Crystal, Space group, Functional, Result
TlHoTe2, R-3m, r²SCAN+rVV10, "cell volume V (hexagonal axes, 12 atoms) 404.0 Å³"
hexagonal Hf3MoN4, "P-6m2, #187", PET-OMAD-S (machine-learned potential), unit cell volume 87.39 Å³; number of atoms in the cell 8
trigonal Ti2TaW3, "P3m1, #156", GGA-PBEsol, unit cell volume (Z = 1) 95.92 Å³
tetragonal Li2MnP2, "I-42d, #122", r²SCAN, cell volume V (20 atoms) 367.6 Å³
cubic Cd3HgO4, "Pm-3m, #221", HSE, unit-cell volume 106.8 Å³; number of formula units Z 1; volume per atom 13.35 Å³
hexagonal Sc2In, "P63/mmc, #194", r²SCAN, unit cell volume (6 atoms) 138.1 Å³
monoclinic Y2Mn3O6, "C2/m, #12", r²SCAN+U, unit cell volume 287.5 Å³; number of formula units Z 2
tetragonal HfTi2Mn2H2, "I4/mmm, #139", r²SCAN, unit-cell volume 175.4 Å³; number of atoms in the cell 14
PbPtN, P42/mmc, GGA-PBEsol, volume of the conventional unit cell 113.3 Å³; number of formula units Z 2
monoclinic RbKAs2S4, "C2, #5", r²SCAN+rVV10, volume of the conventional unit cell (16 atoms) 465.8 Å³
trigonal HgPd3Te4, "P-3m1, #164", r²SCAN+rVV10, unit cell volume (Z = 1) 191.5 Å³
TiNbN2, P2/m, r²SCAN, conventional cell volume (Z = 3) 121.6 Å³
trigonal Sc6Zr2S9, "P-31m, #162", r²SCAN+rVV10, volume of the conventional unit cell (17 atoms) 311.4 Å³
monoclinic V10Mn, "C2/m, #12", SevenNet-l3i5 (machine-learned potential), volume of the conventional unit cell (22 atoms) 291.5 Å³
hexagonal SrHOCl, "P63mc, #186", r²SCAN, cell volume (8 atoms) 148.5 Å³; volume per atom 18.57 Å³
orthorhombic HfPt6Ag, "Amm2, #38", r²SCAN, unit-cell volume 761.8 Å³; number of formula units Z 6